DFT results

compound  symmetry  case  theory  remark  Sommerfeld coefficient [mJ/(mol K²)]
CoY  P2_1/m  -  PBEsol+DMFT  -  6.630
Ni4VHf3  P4/mmm  -  PBEsol+DMFT  -  45.776
Zn4Cu2Fe  I4/mmm  -  PBEsol+DMFT  -  40.068
Fe2Ir5Ni2  C2/m  -  PBEsol+DMFT  not the ground state  96.39
Ni8Nb  I4/mmm  -  PBEsol+DMFT  -  45.522
molybdenum disulfide (MoS2)  R-3m  -  PBEsol+DMFT  -  2.898
VTe2  P-3m1  +3.6% shear strain between [1-100] and [0001]  PBEsol+DMFT  -  21.474
TaTiBa2O6  Fm-3m  at 4.5 GPa  PBEsol+DMFT  -  10.18
Al2Cu4TiSc  I4_1/amd  -  PBEsol+DMFT  -  6.480
InRuSc  P-62m  -  PBEsol+DMFT  -  5.859
MnCo2Ga8  Cmmm  -  PBEsol+DMFT  -  28.75
NbSn  Cmcm  -  PBEsol+DMFT  -  2.698
HfMoSnS6  Cm  -  PBEsol+DMFT  -  6.291
PtV4  R-3m  -  PBEsol+DMFT  -  14.590
AlPdRh2  P4/mmm  -  PBEsol+DMFT  -  7.736
AgNi2W  P4/mmm  -  PBEsol+DMFT  -  7.016
PdCo  P3m1  -  PBEsol+DMFT  -  39.74
NiPt2Mg(100)  I4/mmm  5.9 Å film  PBEsol+DMFT  -  24.228
Al3RhNb2(10-10)  P6_3/mmc  13.5 Å film  PBEsol+DMFT  -  6.744
vanadium disulfide (VS2)  Cmce  2D sheet, 1 layer  PBEsol+DMFT  -  11.598
Cu4Au5Pd  Cmmm  -  PBEsol+DMFT  -  6.33
AlCuNiSr  R3m  -  PBEsol+DMFT  -  5.812
TiCoAg  I4mm  at 7.5 GPa  PBEsol+DMFT  -  6.597
NbZr3C2N2(11-20)  P-6m2  6.3 Å film  PBEsol+DMFT  -  13.120
IrCr  P4/mmm  -  PBEsol+DMFT  -  5.760
NbWS2Se2  P-6m2  -  PBEsol+DMFT  -  8.238
MgNi2La  R-3m  -  PBEsol+DMFT  -  7.472
AlMn3Ta2  Cmmm  -  PBEsol+DMFT  -  34.350
3R-Nb2CS2  -  -  PBEsol+DMFT  -  3.735
SnCo2Zr2  -  (100) surface slab, about 11 Å thick (on the ordered crystal's own axes), with Fe for the outermost Co  PBEsol+DMFT  -  16.680
Ti4N  Cmmm  -  PBEsol+DMFT  -  8.740
RhIr2Fe  I-4m2  at 4 GPa  PBEsol+DMFT  -  34.744